Computed values

DFT (r2SCAN) predicts that Co3V4Nb2C3 (C2/c, No. 15) has a net spin moment of 0.18 μ_B/atom. hybrid DFT (HSE06) gives tetragonal Pb2CsCl5 (I4/mcm, No. 140) an ε_inf of 3.70, an index of refraction of 1.92, a Δn of 0.221, a reflectance in the transparent region below the gap of 0.100 and an electronic polarisability of 26.8 Å³ per formula unit. r²SCAN+rVV10 predicts that amorphous 55Nb2O5–45TeO2 (mol%) (remark: a learned potential made the glass) has a volumetric mass density of 4.62 g/cm3. DFT (LDA) predicts that a (110)-oriented SnIrMnTi surface (F-43m, No. 216) (t_film = 4.4 Å) (remark: doubtful) has a net spin moment of 0.68 μ_B/atom. hybrid DFT (HSE06) predicts that CuScSnS3 (Cmc21) has a calculated band gap of 2.01 eV. DFT (r2SCAN) predicts that the 99Ru Mössbauer spectrum of RuZrSc3 (C2/m, No. 12) has a Ru isomer shift relative to Ru metal of 0.06 mm/s, an e²qQ for Ru of 0.42 mm/s, a main component V_zz of the EFG tensor at Ru of 5.36 ×10²¹ V/m² and a η_Q(Ru) of 0.46. DFT (r2SCAN) predicts that LuP3O9 (Cc, No. 9) has a bulk-to-shear modulus ratio of 1.23, a speed of sound (longitudinal) of 4.70 km s⁻¹, a shear-wave speed c_s of 2.94 km s⁻¹, an average sound velocity of 3.24 km s⁻¹, a Debye temp. of 397 K and a theoretical minimum κ_L of 1.0 W/m-K. r²SCAN with HSE06 band edges gives a gallium vacancy defect (Vac_Ga) in Ga27As26N (P1, No. 1) (at (0.52, 0.04, 0.84), Wyckoff 1a) an E(2-/+) - E_VBM of 0.47 eV, an E_CBM - E(2-/+) of 0.60 eV, an E(3-/2-) - E_VBM of 0.49 eV and an E_CBM - E(3-/2-) of 0.58 eV. MACE-MPA-0 (machine-learned potential) gives NaCdGaTe3 (Cm) an E_f of -0.55 eV atom⁻¹. r²SCAN+rVV10 gives DyPr3Cs4S8 (R-3m, No. 166) an atomic volume of 30.7 A^3/atom. r²SCAN+rVV10 predicts that amorphous Zr50Nb35Ti15 oxide (remark: a learned potential made the glass) has a volumetric mass density of 5.03 g/cm3. r²SCAN+rVV10 predicts that Cs4Ag2SbP (Amm2) has a main component V_zz of the EFG tensor at Ag of -21.6 ×10²¹ V/m², a η_Q(Ag) of 0.00, a main component V_zz of the EFG tensor at Sb of -10.9 ×10²¹ V/m², a η_Q(Sb) of 0.12, a Sb quadrupolar coupling constant C_Q (absolute value) of 142 MHz and a maximum antimony nuclear quadrupole resonance (NQR) frequency of 42.6 MHz.